DFT results

When RbUIrO6 (Imma, No. 74) is calculated with r2SCAN, the Bader partial charge averaged over Rb sites is 0.92 e, the Bader partial charge averaged over U sites is 3.00 e, the Bader partial charge averaged over Ir sites is 2.20 e and the Bader partial charge averaged over O sites is -1.02 e.